DFT results

1. trigonal ScHfAg2Sn2 (#156): r2SCAN N(EF) including spin-orbit coupling 0.38 per eV per atom
2. Sn4Sb3Se (Cmmm): r2SCAN+rVV10 N(EF) including spin-orbit coupling 0.36 per eV per atom
3. tetragonal ThPt2Si2 (#129): r2SCAN N(EF) including spin-orbit coupling 0.32 per eV per atom
4. hexagonal Ca6IrTe2 (#189): r2SCAN+rVV10 N(EF) including spin-orbit coupling 0.29 per eV per atom
5. Ni5Pt (Amm2): r2SCAN N(EF) including spin-orbit coupling 1.32 per eV per atom, cohesive energy per atom with spin-orbit coupling (SOC) 4.64 eV per atom
6. Na2AgPbF6 (R3): r2SCAN N(EF) including spin-orbit coupling 0.28 per eV per atom
7. hexagonal ordered Rb0.5Na0.5Hg2 (#191): r2SCAN N(EF) including spin-orbit coupling 0.47 per eV per atom
8. Y2AuIn8 (P4/mmm): r2SCAN N(EF) including spin-orbit coupling 0.37 per eV per atom
9. Sr6Bi3O (Cmc21): r2SCAN+rVV10 N(EF) including spin-orbit coupling 0.41 per eV per atom
10. hexagonal HfNiC (#189): r2SCAN N(EF) including spin-orbit coupling 0.13 per eV per atom, cohesive energy per atom with spin-orbit coupling (SOC) 6.43 eV per atom
11. YCoSn (C2/m): r2SCAN N(EF) including spin-orbit coupling 0.54 per eV per atom
12. trigonal CaGaSn (#156): r2SCAN N(EF) including spin-orbit coupling 0.34 per eV per atom